orthorhombic SrCu2SiSe4 (I222, no. 23) / LDA / unit cell volume: 344.1 Å³ / number of formula units Z: 2 / volume per atom: 21.51 Å³
monoclinic tantalum chloride (TaCl3) (C2/m, no. 12) / vdW-DF-cx / volume of the unit cell: 369.3 Å³ / number of atoms in the cell: 16
monoclinic ScSb2Se2S2Br (C2/m, no. 12) / GGA-PBEsol / unit cell volume: 387.3 Å³ / number of formula units Z: 2 / volume per atom: 24.21 Å³
tetragonal PdZnIn4 intermetallic (P4/mmm, no. 123) / LDA / unit-cell volume: 126.0 Å³ / number of formula units Z: 1
BaTiSO2 (P4/mmm) / r²SCAN / unit cell volume: 80.75 Å³ / number of atoms in the cell: 5
tetragonal chromium rhenium molybdenum oxide (CrRe2MoO12) (P4mm, no. 99) / GGA-PBEsol / unit cell volume: 209.2 Å³ / number of formula units Z: 1
3R-NbS2 (R3m) / HSE06+D3(BJ) / volume of the conventional unit cell (hexagonal axes): 162.5 Å³ / number of atoms in the cell: 9
monoclinic AlB3N3P (Cm, no. 8) / MACE-MPA-0+D3(BJ) (machine-learned potential) / volume of the unit cell: 177.0 Å³ / number of atoms in the cell: 16 / volume per atom: 11.06 Å³
Sn2ZrTiO6 (I4mm) / GGA-PBEsol / unit cell volume (20 atoms): 268.8 Å³ / volume per atom: 13.44 Å³
orthorhombic potassium copper niobium sulfide (K2CuNbS4) (Fddd, no. 70) / optB86b-vdW / volume of the unit cell: 1636 Å³ / number of atoms in the cell: 64
omega-Nb (P6/mmm) / MS-PBEl / volume of the conventional unit cell: 54.62 Å³ / number of atoms in the cell: 3
orthorhombic RuCuAl6 intermetallic (Cmmm, no. 65) / GGA-PBEsol / unit cell volume (Z = 2): 238.6 Å³
tetragonal Ni3H2Se (P4/nmm, no. 129) / GGA-PBEsol / cell volume V: 117.7 Å³ / number of atoms in the cell: 12
tetragonal Tl2InSbS4 (P-42m, no. 111) / LDA / volume of the conventional unit cell: 414.2 Å³ / number of formula units Z: 2
LiMgPdHg (F-43m) / GGA-PBE / unit-cell volume: 276.5 Å³ / number of atoms in the cell: 16 / volume per atom: 17.28 Å³
orthorhombic hafnium cobalt phosphide (HfCo5P2) (Immm, no. 71) / r²SCAN / unit cell volume: 186.1 Å³ / number of atoms in the cell: 16 / volume per atom: 11.63 Å³
rhombohedral Ho2CTe (R-3m, no. 166) / r2SCAN+rVV10 / unit cell volume (hexagonal axes, 12 atoms): 258.7 Å³
Na2ZnSiS4 (I-4) / r²SCAN / unit cell volume: 352.3 Å³ / number of formula units Z: 2
cubic scandium iridium hydride (ScIr3H) (Pm-3m, no. 221) / GGA-PBE / unit cell volume: 63.80 Å³ / number of formula units Z: 1 / volume per atom: 12.76 Å³
U2RuC2 (I4/mmm) / LDA / unit cell volume: 139.6 Å³ / number of atoms in the cell: 10
tetragonal niobium tungsten ruthenium silicide (NbWRu6Si4) (I4/mmm, no. 139) / HSE / unit cell volume (24 atoms): 313.8 Å³
orthorhombic Mo2BC2 (Imm2, no. 44) / PET-MAD-S 1.6 (machine-learned potential) / unit-cell volume: 92.06 Å³ / number of formula units Z: 2 / volume per atom: 9.206 Å³
Ta2TiSi6 (C222) / GGA-PBEsol / cell volume V: 254.7 Å³ / number of atoms in the cell: 18
monoclinic TaWRu4Ir2 intermetallic (C2/m, no. 12) / PET-MAD-S 1.6 (machine-learned potential) / cell volume V: 230.7 Å³ / number of formula units Z: 2 / volume per atom: 14.42 Å³